2H-CuScO2 (space group P63/mmc); DFT-r2SCAN; phonon entropy S$_{ph}$(50 K) 8.4 J/(mol K); phonon entropy S$_{ph}$(100 K) 25.2 J/(mol K); phonon entropy S$_{ph}$(200 K) 58.4 J/(mol K); phonon entropy S$_{ph}$(298 K) 86.8 J/(mol K); phonon entropy S$_{ph}$(600 K) 147.6 J/(mol K); phonon entropy S$_{ph}$(1000 K) 196.4 J/(mol K)
non-crystalline silicon-nitrogen (45 at.% Si and 55 at.% N, 2.805 g/cm3); r2SCAN+rVV10 (remark: a learned potential made the glass); vibrational entropy at room temperature 1.26 k_B per atom; ZPVE 105 meV atom⁻¹